Computed values

PBE+D3(BJ) gives In1 Sb1 Se1 Te2 (space group R3m) a unit-cell volume (hexagonal axes, Z = 6) of 875.9 Å³.
PBEsol gives delafossite CuInO2 a volume of the conventional unit cell (hexagonal axes) of 164.2 Å³ and a number of formula units Z of 3.
r²SCAN gives Au6 Pd2 V1 (space group C2/m) a unit cell volume (Z = 2) of 299.7 Å³.
r²SCAN+D3(BJ) predicts that C4H10O (space group P1) has a unit cell volume (30 atoms) of 216.7 Å³.
PBEsol gives B2 Ba1 Ca1 O6 Sr1 (space group Cm) a unit cell volume of 285.4 Å³ and a number of atoms in the cell of 22.
AM05 gives HfRuSi (space group P-6m2) a cell volume (3 atoms) of 46.66 Å³.
r²SCAN+D3(BJ) gives Na2 O3 Sn1 (space group C2/c) a volume of the conventional unit cell (24 atoms) of 344.6 Å³ and a volume per atom of 14.36 Å³.
r²SCAN+rVV10 gives F1 I2 La1 (space group P6_3/mmc) a unit cell volume (8 atoms) of 249.1 Å³.
HSE06+D3 predicts that orthorhombic perovskite NaZnF3 has a conventional cell volume of 229.6 Å³, a number of atoms in the cell of 20 and a volume per atom of 11.48 Å³.
MACE-MPA-0 (machine-learned potential) gives Al4 As4 S1 Zn1 (space group R3m) a unit cell volume (hexagonal axes) of 685.2 Å³ and a number of atoms in the cell of 30.
PBEsol gives Lu1 O2 (space group P4/nmm) a volume of the unit cell of 63.59 Å³ and a number of atoms in the cell of 6.
r²SCAN predicts that Pt1 Ru1 W2 (space group Pmmm) has a unit cell volume (Z = 1) of 59.98 Å³ and a volume per atom of 14.99 Å³.